Calculated properties

## Ga5As2P3 (I-4m2)
r2SCAN results
volume of the conventional unit cell: 424.0 Å³
number of formula units Z: 2

## LuIrAl (P-62m)
PET-OMat-S (machine-learned potential) results
unit-cell volume: 166.2 Å³
number of atoms in the cell: 9
volume per atom: 18.47 Å³

## KNaAu2S4 (No. 128)
r2SCAN results
cell volume V: 373.8 Å³
number of formula units Z: 2

## MoBiAs (No. 36)
r2SCAN+rVV10 results
cell volume V (12 atoms): 248.5 Å³

## ordered Ta0.25Nb0.75Cr2 (No. 115)
PBEsol results
unit cell volume: 161.8 Å³
number of atoms in the cell: 12

## Li8MnO6 (No. 148)
r2SCAN results
unit cell volume (hexagonal axes): 355.5 Å³
number of atoms in the cell: 45

## BiVO4 (No. 63)
PBE results
volume of the unit cell (Z = 4): 401.3 Å³
volume per atom: 16.72 Å³

## Zr3PtS4Se2Te2 (No. 1)
rev-vdW-DF2 results
volume of the unit cell (12 atoms): 295.5 Å³